According to MACE-MPA-0 (machine-learned potential), CNV2 (P4/mmm, tetragonal) has a cell volume V (Z = 1) of 35.21 Å³ and a volume per atom of 8.803 Å³.

At the DFT (PBEsol) level, Sr2OPo (P4/nmm) shows a unit-cell volume of 218.6 Å³ and a number of atoms in the cell of 8.